DFT results

With OFR2, we obtain for cubic Au$_{3}$Si (Pm-3m, No. 221) a cell volume (4 atoms) of 67.35 Å³.
Calculations on trigonal Bi$_{3}$GeSbTe$_{7}$ (P3m1, No. 156) with LDA yield a cell volume (Z = 1) of 376.8 Å³.
Calculations on half-Heusler IrSnTa with r2SCAN yield a cell volume of 237.6 Å³, a number of formula units Z of 4 and a volume per atom of 19.80 Å³.
With r2SCAN+D4, we obtain for monoclinic Ag$_{2}$GeIn$_{2}$Se$_{6}$ (Cc, No. 9) a cell volume of 1157 Å³ and a number of formula units Z of 4.
Calculations on monoclinic NbSb$_{2}$Ta (C2/m, No. 12) with r2SCAN+rVV10 yield a cell volume of 3086 Å³, a number of atoms in the cell of 144 and a volume per atom of 21.43 Å³.
With PET-OMAD-S (machine-learned potential), we obtain for orthorhombic BeP$_{2}$Sr$_{2}$ (Cmc2$_{1}$, No. 36) a cell volume of 477.8 Å³, a number of atoms in the cell of 20 and a volume per atom of 23.89 Å³.
Calculations on monoclinic BeCa$_{2}$N$_{2}$ (P2$_{1}$/c, No. 14) with r2SCAN yield a cell volume of 261.2 Å³, a number of atoms in the cell of 20 and a volume per atom of 13.06 Å³.
Calculations on δ′-NbN (P63/mmc) with PBEsol yield a cell volume (4 atoms) of 42.44 Å³.
With PBEsol, we obtain for marcasite FeS2 (Pnnm) a cell volume of 78.65 Å³ and a number of formula units Z of 2.
Calculations on Mg2ZnCl6 (C2/m) with PBE+D3(BJ) yield a cell volume (Z = 2) of 390.6 Å³ and a volume per atom of 21.70 Å³.
Calculations on Ti4PN2S (P-6m2) with BEEF-vdW yield a cell volume of 98.07 Å³ and a number of atoms in the cell of 8.
With r2SCAN+rVV10, we obtain for CsGdNiS3 (P2_1/m) a cell volume (Z = 2) of 330.7 Å³.
With r2SCAN+rVV10, we obtain for rhombohedral Cl$_{6}$KLi$_{2}$Sb (R-3, No. 148) a cell volume (hexagonal axes) of 813.6 Å³ and a number of formula units Z of 3.
With r2SCAN, we obtain for rhombohedral BaO$_{8}$Sn$_{2}$V$_{2}$ (R-3m, No. 166) a cell volume (hexagonal axes) of 738.7 Å³ and a number of atoms in the cell of 39.
With PET-MAD-S 1.6 (machine-learned potential), we obtain for tetragonal F$_{4}$IK (I4/mcm, No. 140) a cell volume of 459.1 Å³, a number of formula units Z of 4 and a volume per atom of 19.13 Å³.
Calculations on hexagonal BiInMnZr$_{6}$ (P-6, No. 174) with r2SCAN yield a cell volume (9 atoms) of 197.3 Å³.